Computed values

## Ba4InNbO8 [Cmmm], holes
r2SCAN + SOC results
max. power factor/τ (T = 300 K): 16 ×10¹⁰ W/(m K² s)
max. power factor/τ (T = 600 K): 28 ×10¹⁰ W/(m K² s)
max. power factor/τ (T = 900 K): 32 ×10¹⁰ W/(m K² s)

## zinc tin telluride (Zn2SnTe4) [No. 111], p-type conduction
r2SCAN + SOC results
remark: The undoped crystal's own electrons and holes change the coefficient by 10 μV/K or more up to 10¹⁹ per cm³ at 300 K, up to 10²⁰ at 600 K and up to 10²⁰ at 900 K, and the second set's often at heavier doping and lower temperature too. Those values, of which some even have their sign reversed, hang on the gap, and on giving electrons and holes the same relaxation time. r2SCAN usually makes a gap too narrow. HSE06 gives these bands a gap of 0.19 eV
peak relaxation-time-normalized power factor at room temperature with S at least 100 μV K⁻¹ in absolute value: 5.1 ×10¹⁰ W/(m K² s)
peak relaxation-time-normalized power factor at 600 K with S at least 100 μV K⁻¹ in absolute value: 21 ×10¹⁰ W/(m K² s)

## SrPo [Fm-3m], holes
HSE06 + SOC results
max. power factor/τ (T = 300 K): 4.3 ×10¹⁰ W/(m K² s)
max. power factor/τ (T = 600 K): 11 ×10¹⁰ W/(m K² s)
max. power factor/τ (T = 900 K): 20 ×10¹⁰ W/(m K² s)

## copper molybdenum oxide (Cu2MoO4) [No. 70], p-type conduction
r2SCAN + SOC results
max. power factor/τ (T = 300 K): 5.2 ×10¹⁰ W/(m K² s)
max. power factor/τ (T = 600 K): 12 ×10¹⁰ W/(m K² s)
max. power factor/τ (T = 900 K): 17 ×10¹⁰ W/(m K² s)